V3PtO (Pm-3m, cubic) by r²SCAN => volume of the unit cell (Z = 1) 63.00 Å³
NbCo4Mo (C2/m) by MACE-MPA-0 (machine-learned potential) => volume of the unit cell 153.1 Å³, number of formula units Z 2
Nb5Fe (C2/m, monoclinic) by PBEsol => volume of the unit cell (Z = 2) 195.2 Å³, volume per atom 16.26 Å³
Rb2YScSe2S2 (P2/m) by r²SCAN => volume of the unit cell (Z = 1) 220.6 Å³